Calculated properties

r²SCAN with HSE06 band edges predicts that BeTe(001) contacted by Pd (remark: this method failed a lab check: a barrier's change between two contacts on one III–V crystal; this method failed a lab check: a barrier's change between two nitrides or other such compounds on Si or Ge) has an electron barrier of 1.95 eV and a hole barrier of 0.46 eV.
r²SCAN+rVV10 with HSE06 band edges gives the cubic Ag(111)/orthorhombic Ta3N5(001) interface (remark: this method failed a lab check: a barrier's change between two metals on one substrate) an electron barrier of 0.64 eV and a hole barrier of 1.59 eV.
r²SCAN+rVV10 with HSE06 band edges predicts that the V(110)/rhombohedral trifluoride-structured AlF3(01−12) interface has an electron barrier of 3.22 eV.
r²SCAN with HSE06 band edges gives WC on AlGaAs2(001) (remark: this method failed a lab check: a barrier's change between two contacts on one III–V crystal; this method failed a lab check: a barrier's change between two nitrides or other such compounds on Si or Ge) an electron barrier of 0.89 eV and a hole barrier of 0.85 eV.
r²SCAN+rVV10 with HSE06 band edges predicts that the orthorhombic Y3Ge4(001)/trigonal MgAl2C2(10-11) interface (remark: this method failed a lab check: a barrier's change between two metals on one substrate) has an electron barrier of 1.47 eV and a hole barrier of 1.06 eV.
r²SCAN with HSE06 band edges gives Ge(001) contacted by HfN (remark: this method failed its lab check) an electron barrier of 0.54 eV and a hole barrier of 0.11 eV.
HSE gives In in place of Si at the interface of Er3Si5(0001) on Si(111) (1.3×10¹⁴ per cm²) (remark: an idealized interface; the same calculation in r2SCAN failed its lab check) an electron barrier of 0.41 eV and a hole barrier of 0.74 eV.
r²SCAN+rVV10 with HSE06 band edges predicts that the cubic ScAs(100)/orthorhombic LaRhO3(001) interface (remark: this method failed a lab check: a barrier's change between two metals on one substrate) has an electron barrier of 0.82 eV and a hole barrier of 1.32 eV.
r²SCAN with HSE06 band edges predicts that TaS2 on Si(110) (remark: this method failed its lab check) has an electron barrier of 0.04 eV and a hole barrier of 1.08 eV.
r²SCAN+rVV10 with HSE06 band edges gives the cubic Pd(111)/rhombohedral LaSb5O12(10-14) interface (remark: this method failed a lab check: a barrier's change between two metals on one substrate) an electron barrier of 1.97 eV and a hole barrier of 2.74 eV.
r²SCAN+rVV10 with HSE06 band edges gives the Ir(111)/zircon-structured ScPO4(100) interface an electron barrier of 2.62 eV.
r²SCAN with hybrid band edges gives the amorphous Al0.9Ta0.1O1.6/InAs insulator-semiconductor interface (remark: a learned potential made the glass; this method failed its lab check) an electron barrier of 3.912 eV and a hole barrier of 3.007 eV.
r²SCAN+rVV10 with HSE06 band edges gives the hexagonal Zr(0001)/rhombohedral Ga3PO7(11-20) interface (remark: this method failed a lab check: a barrier's change between two metals on one substrate) an electron barrier of 0.52 eV and a hole barrier of 4.95 eV.
r²SCAN with HSE06 band edges predicts that Ge(110) contacted by PdCu3 (remark: this method failed its lab check) has an electron barrier of 0.58 eV and a hole barrier of 0.07 eV.
r²SCAN with HSE06 band edges predicts that LaPd5 on GaN(10-10) (remark: this method failed its lab check) has an electron barrier of 1.31 eV and a hole barrier of 1.85 eV.
r²SCAN with HSE06 band edges predicts that H-terminated diamond(111) contacted by Y3Si5 (remark: this method failed its lab check) has an electron barrier of 4.41 eV and a hole barrier of 0.89 eV.